With r²SCAN+rVV10 with HSE06 band edges, we obtain for the point defect Te_Sc in ScVTe2O8 (No. 14) (in the growth that favours it most) a formation energy with Fermi level in mid gap of 0.43 eV. With r2SCAN meta-GGA, we obtain for MgAl2Si2(10-10) surface (No. 164) (Mg-terminated, with AlSi beneath and, on the other side, AlSi-terminated, with AlSi beneath) a mean surface energy of 1.08 J/m² and a mean tensile surface stress averaged over directions of 0.8 N/m. Calculations on ThZn3Ga (No. 107) with r2SCAN meta-GGA yield an electrons per atom (filled shells, Th 6d) of 3.4, a band centre from the Fermi level (filled shells, Th 6d) of -2.28 eV, an electrons per atom (filled shells, Th 5f) of 0.5, a band centre from the Fermi level (filled shells, Th 5f) of -1.59 eV, an electrons per atom (filled shells, Zn 3d) of 9.9 and a band centre from the Fermi level (filled shells, Zn 3d) of -7.51 eV. With r²SCAN+rVV10, we obtain for tetragonal FePt (001) grown on rhombohedral YOF (0001) (remark: this method failed a lab check: work of separation) a work of separation of 0.637 J/m². With r²SCAN+U shifted to the HSE06 gap, we obtain for ZnV2O4 (No. 8) a refractive index at long wavelengths of 2.14, an electronic permittivity of 4.60, a refractive index at 589 nm of 2.23, a birefringence at long wavelengths of 0.092, a birefringence at 589 nm of 0.129 and a Abbe number of 13. With DFT-LDA, we obtain for NaAg3TiTe4 (No. 215) (remark: doubtful: it includes the strain energy of another functional's geometry) an energy of formation of -0.37 eV/atom. Calculations on Re2Os3Ag (No. 187) with Meep, on r²SCAN+rVV10 yield a contrast of the mask's dense lines of 91.4 % and a mask's difference in best focus between two pitches of 11.2 nm. With r²SCAN+rVV10 shifted to the HSE06 gap, we obtain for C13H12N2O2 (P-1) a refractive index at 589 nm (at 6° from a) of 1.59, a refractive index at 589 nm (at 31° from c) of 1.81 and a refractive index at 589 nm (at 57° from b) of 1.88.